DFT results

Q: What does r2SCAN+rVV10 give for rhombohedral In₆WO₁₂(0001) with a rhombohedral AlF₃(0001) overlayer?
A: The W_sep is 1.29 J/m^2, the shortest interfacial contact distance is 1.85 angstrom and the interfacial dipole is 3.43 eV.

Q: What does r2SCAN+rVV10 give for tetragonal Ba₂ZrO₄(001) with a tetragonal Ag₂BaGeS₄(001) overlayer?
A: The W_sep is 0.48 J/m^2, the shortest interfacial contact distance is 2.22 angstrom and the interfacial dipole is 1.68 eV.

Q: What does r2SCAN+rVV10 give for a Zn(0001) coating on ZnO(10−10) (wurtzite type) (remark: this method failed a lab check: a work of adhesion's change between two substrates)?
A: The W_sep is 1.13 J/m^2, the Wad (capped at 2γ_metal) is 1.13 J/m^2 and the equilibrium contact angle is 15.3 deg.

Task: estimate the r2SCAN+rVV10 result for perovskite YScO₃(001) with a cubic MgSe(100) overlayer.
Answer: W_sep 1.12 J/m^2, shortest interfacial contact distance 2.00 angstrom and interfacial dipole 0.16 eV

Q: What does r2SCAN+rVV10 give for R-3m Bi2GeTe4(0001) on Pnma SrV2O6(100)?
A: The W_sep is 0.17 J/m^2, the shortest interfacial contact distance is 2.89 angstrom and the interfacial dipole is -1.47 eV.

Q: What does r2SCAN+rVV10 give for a Sb(0001) coating on V-terminated SrVO₃(001) (cubic perovskite type)?
A: The W_sep is 0.54 J/m^2, the Wad (capped at 2γ_metal) is 0.54 J/m^2, the equilibrium contact angle is 37 deg and the vertical distance across the interface is 2.77 angstrom.

Task: estimate the r2SCAN+rVV10 result for hexagonal MoSe₂(0001) with a tetragonal LaOCl(001) overlayer, lattice match 2.
Answer: W_sep 0.251 J/m^2, shortest interfacial contact distance 3.49 angstrom and interfacial dipole 0.0629 eV

Q: What does r2SCAN+rVV10 give for TiN(001) on VC(001) (rock salt structure)?
A: The W_sep is 1.49 J/m^2, the Wad (capped at 2γ_metal) is 1.49 J/m^2, the equilibrium contact angle is 100 deg and the vertical distance across the interface is 2.48 angstrom.

Task: estimate the r2SCAN+rVV10 result for cubic BaZrO₃(100) with a bcc Cs(100) overlayer (remark: this method failed a lab check: work of separation).
Answer: W_sep 0.42 J/m^2

Task: estimate the r2SCAN+rVV10 result for cubic ZnS(110) with an orthorhombic Rb₂PtS₂(001) overlayer.
Answer: W_sep 0.250 J/m^2, shortest interfacial contact distance 3.35 angstrom and interfacial dipole -1.32 eV

Task: estimate the r2SCAN+rVV10 result for TiO₂(100) (P4₂/mnm) with a cubic ScAl₃(100) overlayer (remark: this method failed a lab check: work of separation).
Answer: W_sep 1.38 J/m^2

Q: What does r2SCAN+rVV10 give for Ag(111) on Ta2Si(112) (CuAl2 structure)?
A: The W_sep is 2.47 J/m^2, the Wad (capped at 2γ_metal) is 2.47 J/m^2, the equilibrium contact angle is 4 deg and the vertical distance across the interface is 2.19 angstrom.